Simulation summary

According to r²SCAN, Pb4S6SeSn3 [Cm] has a volume of the conventional unit cell of 742.5 Å³ and a number of formula units Z of 2. According to GGA-PBE, K2Si2O5 [Cc] has a volume of the conventional unit cell (Z = 12) of 1733 Å³. According to vdW-DF-cx, Br6InSb [C2] has a volume of the conventional unit cell of 524.5 Å³, a number of atoms in the cell of 16 and a volume per atom of 32.78 Å³. According to r²SCAN, CuF4Mn [Cc] has a volume of the conventional unit cell (Z = 4) of 289.7 Å³. At the r²SCAN level, AlTiV2 [F-43m] shows a volume of the conventional unit cell (Z = 4) of 242.9 Å³ and a volume per atom of 15.18 Å³. At the GGA-PBEsol level, Gd3SnO [Pm-3m] shows a volume of the conventional unit cell of 108.1 Å³, a number of atoms in the cell of 5 and a volume per atom of 21.61 Å³. At the r²SCAN level, AgCaCdIn [F-43m] shows a volume of the conventional unit cell of 360.5 Å³, a number of atoms in the cell of 16 and a volume per atom of 22.53 Å³. According to SOGGA, HfLuPd2 [Pm] has a volume of the conventional unit cell of 75.28 Å³, a number of atoms in the cell of 4 and a volume per atom of 18.82 Å³. According to PET-MAD-S 1.6 (machine-learned potential), SiSn [P-6m2] has a volume of the conventional unit cell of 215.6 Å³ and a number of formula units Z of 4. At the r²SCAN level, AgHg2GaS4 [Pmn21] (remark: doubtful) shows a volume of the conventional unit cell (Z = 2) of 380.5 Å³. At the GGA-PBEsol level, Al2Ni5Pd [I4/mmm] shows a volume of the conventional unit cell of 184.4 Å³ and a number of formula units Z of 2. According to SevenNet-l3i5+D3(BJ) (machine-learned potential), C6H10O6 [C2] (remark: doubtful: it relaxed to a cell whose proportions differ from the given one's by over 8%) has a volume of the conventional unit cell (Z = 2) of 378.6 Å³ and a volume per atom of 8.604 Å³. According to vdW-DF3-opt2, CdMg2O4Zn [P-4m2] has a volume of the conventional unit cell (8 atoms) of 104.2 Å³ and a volume per atom of 13.02 Å³. At the SCAN level, B4C [Cm] shows a volume of the conventional unit cell of 215.1 Å³, a number of formula units Z of 6 and a volume per atom of 7.170 Å³. According to r²SCAN, CoLa2LiO6 [P2_1/c] has a volume of the conventional unit cell (20 atoms) of 222.4 Å³. According to GGA-PBE, BiPbSbSn [R3m] has a volume of the conventional unit cell (hexagonal axes, 12 atoms) of 414.7 Å³ and a volume per atom of 34.56 Å³. At the r²SCAN+rVV10 level, Ga4Sb2SeSn [I-4] shows a volume of the conventional unit cell (16 atoms) of 440.5 Å³ and a volume per atom of 27.53 Å³. At the GGA-PBEsol level, NaCrSe2 [R-3m] shows a volume of the conventional unit cell (hexagonal axes) of 241.9 Å³ and a number of atoms in the cell of 12. According to r²SCAN+D3, CdI2-type Cl2V has a volume of the conventional unit cell (Z = 1) of 63.30 Å³ and a volume per atom of 21.10 Å³. According to r²SCAN, MgMnS4Ti [Imma] has a volume of the conventional unit cell (28 atoms) of 560.3 Å³. According to GAM, AsBa2Mg2OP [Cmcm] has a volume of the conventional unit cell (28 atoms) of 681.9 Å³. At the HSE level, Cr2NTa [Cmmm] shows a volume of the conventional unit cell of 90.79 Å³ and a number of formula units Z of 2. At the LAK level, PdAuCu [I4mm] (remark: doubtful: it relaxed to a cell whose proportions differ from the given one's by over 8%) shows a volume of the conventional unit cell of 95.20 Å³ and a number of atoms in the cell of 6. At the r²SCAN+rVV10 level, Ge6Se8Sn [R-3] shows a volume of the conventional unit cell (hexagonal axes, Z = 3) of 1166 Å³ and a volume per atom of 25.91 Å³.